We ran r²SCAN on Ti5VRh6 (Immm, orthorhombic) and found that its theoretical band gap Eg is 0.00 eV.